DFT results

* Hf6NiGe2 (P-62m), -1% uniaxial strain along [0001]: PET-OMAD-S (machine-learned potential) (remark: without LO-TO splitting) highest phonon wavenumber at q = 0 (without LO–TO splitting) 227 1/cm
* H3 Li1 Ra1 (Pm-3m): DFT (r2SCAN) electron density-of-states effective mass 0.70 m₀, effective DOS Nc (T = 300 K) 1.5e+19 cm⁻³, energy distance from the lowest conduction band to the next 2.65 eV, mh 0.52 m₀, density-of-states mass md* for holes 1.1 m₀, hole effective density of states (Nv) at 300 K 2.9e+19 cm⁻³
* HfS3 (P21/m), electrons: HSE06 + SOC thermoelectric power (TEP) at 900 K with doping of 1e+18 per cubic centimetre -631 μV/K, thermoelectric power (TEP) at 900 K with doping of 1e+19 per cubic centimetre -432 μV/K, thermoelectric power (TEP) at 900 K with doping of 1e+20 per cubic centimetre -237 μV/K, thermoelectric power (TEP) at 900 K with doping of 1e+21 per cubic centimetre -93 μV/K
* La1 S1 Se2 (Cmcm): r²SCAN+rVV10 L* value 83, color coordinate a* 0.00, b* (CIELAB color) 15, C* value in CIELAB color space 15
* Ca3 Hf5 N10 Zr2 (R-3m): DFT (r2SCAN) modulus of rigidity 153 GPa, Young's modulus 369 GPa
* Ac2 Ga7 Mg1 (P-4m2): DFT (r2SCAN) bare Drude plasma energy 4.16 eV, smallest eigenvalue of the unscreened plasma frequency tensor 2.66 eV, ħω of the lowest plasmon 12.97 eV, −ε1/ε2 at 633 nm 0.10, solar absorptivity of the opaque material 36 %, fraction of daylight transmitted by a 10-nm-thick film 15 %
* YAlCO (P63mc): DFT (r2SCAN) formation energy relative to the convex hull 23 meV atom⁻¹, atomization energy per atom 6.38 eV atom⁻¹, calculated density 4.46 g/cc
* La4 O4 S1 Se3 (Cm): DFT (PBEsol) (remark: doubtful) electron effective mass 0.43 m₀
* Cr3 In1 Ni12 (P4/mmm): DFT (r2SCAN) electric field gradient (EFG) Vzz at indium nuclei 1.34 ×10²¹ V/m², asymmetry parameter of the electric field gradient at In 0.00, abs(CQ) for In 25.1 MHz, In NQR frequency ν_NQR (highest line) 4.18 MHz
* Cl3 Cu1 Na2 (I4/mmm): hybrid DFT (HSE06) formation energy per atom -1.42 eV atom⁻¹
* LaZrZn17 (R3m): DFT (r2SCAN) shortest Zn–Zn bond length 2.53 Å, nearest-neighbour Zr–Zn distance 2.94 Å, nearest-neighbour La–Zn distance 3.14 Å
* lead metatantalate (C2/m): vdW-DF2 mean atomic volume 16.0 Å^3/atom
* Ba2LaTaO6 (P21/c), electrons: r²SCAN + SOC thermoelectric power (TEP) at 300 K with doping of 1e+18 per cubic centimetre -579 μV/K, thermoelectric power (TEP) at 300 K with doping of 1e+19 per cubic centimetre -383 μV/K, thermoelectric power (TEP) at 300 K with doping of 1e+20 per cubic centimetre -199 μV/K, thermoelectric power (TEP) at 300 K with doping of 1e+21 per cubic centimetre -76 μV/K
* Ge4 Nd4 Pb1 Sn1 Zn12 (Pmm2): DFT (r2SCAN) formation energy per atom -0.39 eV atom⁻¹
* Bi1 Ti1 Zr1 (I4/mmm): DFT (r2SCAN) abs(CQ) for Ti 22.3 MHz, Ti NQR frequency ν_NQR (highest line) 4.76 MHz, electric field gradient (EFG) Vzz at bismuth nuclei -3.54 ×10²¹ V/m², asymmetry parameter of the electric field gradient at Bi 0.68, abs(CQ) for Bi 36.1 MHz, Bi NQR frequency ν_NQR (highest line) 5.78 MHz
* Mg1 P2 (Pna2_1): DFT (r2SCAN) calculated smallest valence-to-conduction band separation at the same k-point 1.79 eV
* ordered La3PSe0.5S1.5 (C2/m): r²SCAN+rVV10 modulus of rigidity 45.4 GPa, Young's modulus 115 GPa, negative ratio of transverse to axial strain 0.27, calculated density 5.59 g/cc, bulk modulus under hydrostatic loading 81.8 GPa, universal anisotropy index (5G_V/GR + KV/KR − 6) 1.5
* WCo3Al2 (P4/mmm): DFT (r2SCAN) modulus of rigidity 129 GPa, Young's modulus 313 GPa, negative ratio of transverse to axial strain 0.21, calculated density 9.53 g/cc, bulk modulus under hydrostatic loading 178 GPa, universal anisotropy index (5G_V/GR + KV/KR − 6) 0.59
* alpha-trigermanium tetranitride: DFT (r2SCAN) calculated density 5.24 g/cc, E_hull (compound itself excluded from the hull) -155 meV atom⁻¹, atomization energy per atom 4.56 eV atom⁻¹ [lab value: density = 5.25 g/cm³ (α)]
* Y3RhPd2InSn2 (Amm2): DFT (r2SCAN) L* value 74, color coordinate a* 0.00, b* (CIELAB color) 0.00, C* value in CIELAB color space 0.00
* Cu2 Pd2 Sc1 (C2/m): DFT (r2SCAN) Sc 3d PDOS at EF (states/eV/Sc atom) 0.76, Pd 4d PDOS at EF (states/eV/Pd atom) 0.22, Cu 3d PDOS at EF (states/eV/Cu atom) 0.099
* As1 Ga1 Ge1 S1 (P3m1): r²SCAN+rVV10 shifted to the HSE06 gap static refractive index n(0) 2.95, high-frequency relative permittivity 8.70, refractive index at 589 nm 3.31, birefringence Δn at long wavelengths 0.125, birefringence at 589 nm 0.166, direct optical absorption onset E_onset at 1 μm⁻¹ 1.67 eV
* magnesium metaphosphate (C2/c): DFT (r2SCAN) largest ωLO among the polar modes 1353 1/cm
* Y2Sc5Zr (Pbam): DFT (r2SCAN) mean atomic volume 26.7 Å^3/atom